When SnGePb4 in Cm is calculated with DFT-r2SCAN, the mean Pb-site bond distance (CN = 4) is 2.946 angstrom.